Calculated properties

rock-salt niobium nitride (100)/cubic thorium(IV) phosphide (100) interface / r2SCAN+rVV10 with HSE06 band edges (remark: this method failed a lab check: a barrier's change between two metals on one substrate) / electron barrier: -0.171 eV / hole barrier: 0.718 eV
BaNbF₇ (P2₁/m, monoclinic) / r2SCAN / nearest neighbours (Nb–F): 1.91 Å / nearest neighbours (Ba–F): 2.67 Å
Sc₃Zn₃Ga₂ (Cmcm, orthorhombic) / r2SCAN / states at the Fermi level: 0.57 per eV per atom
LaAuAs2 (Pnma) / r2SCAN / states at the Fermi level per eV per atom of its element (La 5d): 0.083 / states at the Fermi level per eV per atom of its element (La 4f): 0.040 / states at the Fermi level per eV per atom of its element (Au 5d): 0.041 / states at the Fermi level per eV per atom of its element (As 4s): 0.012 / states at the Fermi level per eV per atom of its element (As 4p): 0.15
orthorhombic InVO₄, H interstitial (Hᵢ) / r2SCAN with HSE06 band edges / transition level above valence band (+1/0): 3.32 eV / transition level below conduction band (+1/0): 1.39 eV
C₁₈H₁₁BrN₃O₄Re (P1̄, triclinic) / r2SCAN+rVV10 / nearest neighbours (O–H): 0.99 Å / nearest neighbours (C–H): 1.08 Å / nearest neighbours (C–O): 1.15 Å / nearest neighbours (C–N): 1.33 Å / nearest neighbours (Re–C): 1.89 Å / nearest neighbours (H–Br): 2.24 Å
monoclinic ScAl₃N₄(010) [wurtzite (11-20)]/rhombohedral molybdenum disulfide (0001) stack / r2SCAN+rVV10 with HSE06 band edges / valence offset (film less substrate): -0.60 eV / conduction offset (film less substrate): 3.03 eV
rhodium(111)/Si-ended FeSi-structured cobalt monosilicide (111) interface / r2SCAN+rVV10 (remark: this method failed its lab check) / work of separation: 4.41 J/m² / work of adhesion (at most twice the metal's surface energy): 4.41 J/m² / contact angle: 49 degrees